Calculations on ordered Ge0.75Si0.25 (space group No. 160) with GFN1-xTB (tight binding) yield a volume of the conventional unit cell (hexagonal axes, 12 atoms) of 284.8 Å³.

Calculations on ordered Cd0.5Zn0.5Te (space group No. 156) with DFT-PBE yield a volume of the conventional unit cell (4 atoms) of 130.2 Å³.

With DFT (LDA), we obtain for Al2Ga3N3Sb2 (space group No. 160) a volume of the conventional unit cell (hexagonal axes) of 495.4 Å³ and a number of formula units Z of 3.

Calculations on Co7GeSi6 (space group No. 123) with MACE-MPA-0 (machine-learned potential) yield a volume of the conventional unit cell (14 atoms) of 149.9 Å³.